Compound	Symmetry	Functional	Remark	Enthalpy of formation [eV per atom]	measured
Sn2SeTe	R-3m	LDA	doubtful: it includes the strain energy of another functional's geometry	-0.3	-
Tl2NiSnTe4	I-42m	r2SCAN	-	-0.2	-
TiGeTe4	Cmc21	LDA	doubtful: it includes the strain energy of another functional's geometry	-0.4	-
HfZrNiSi2	C2/m	r2SCAN	-	-0.9	-
In₂Ge₂O₅	#164	rev-vdW-DF2	-	-1.2	-
CdVF₆	#2	r²SCAN+U	-	-2.8	-
MoCo₄Pt	#216	r2SCAN	doubtful	0.0	-
Ni₃Co₄Pt₃	#156	MACE-MPA-0 (machine-learned potential)	-	0.0	-
rocksalt CsF	#225	PET-OMATPES (a learned potential that was trained on r²SCAN), at its own relaxed structure and not DFT's	-	-2.9	formation enthalpy = -131.7 kcal/mol (NaCl type, 298 K)
W₂Co₂Ni₃	#65	HSE06	doubtful: it includes the strain energy of another functional's geometry	0.1	-
AuGeNbO₅	#4	r2SCAN	-	-1.8	-
K2Au3	Immm	r2SCAN	-	-0.4	-
Rb₂Pu(BO₃)₂	#166	r2SCAN	-	-2.7	-
AlCrTe4	P2/m	r²SCAN+rVV10	-	-0.3	-
Nb₁₀V₁₄GaSn₇H₂	#65	PBEsol	-	-0.1	-
HfZr₃CN₃	#221	r²SCAN+rVV10	doubtful: it includes the strain energy of another functional's geometry	-1.9	-
PtNiAl₂	#119	MS-PBEl	-	-0.8	-
La₃TiAlS₇	#173	r2SCAN	-	-2.2	-
SnIn₄S₇	#164	rVV10	-	-0.6	-
Fe₃CuNi₂Ge₂	#69	HSE06	doubtful	-0.1	-
SrNiCuSi	#164	r2SCAN	-	-0.4	-
LaY2In3	P4/mmm	r2SCAN	-	-0.6	-
HfZr₂C₂	#15	r2SCAN	-	-0.8	-
MgTi₂O₄	#1	r²SCAN+U	-	-3.1	-
Li₄TaNb₃O₁₂	#146	r2SCAN	-	-2.8	-
FeCoNi₂	#123	MACE-MPA-0 (machine-learned potential)	-	-0.1	-
CaMgPd₂Si₂	#164	optB88-vdW	doubtful: it includes the strain energy of another functional's geometry	-0.7	-
Zr₂NiSn	#11	BLYP	doubtful: it includes the strain energy of another functional's geometry	-0.4	-
La2PtO5	C2/c	r2SCAN	-	-2.6	-
PdPtHg₂	#123	r2SCAN	-	-0.1	-
ZrTi₂Pd	#123	r2SCAN	-	-0.3	-
Mg₂GeSe₄	#62	revPBE	-	-0.8	-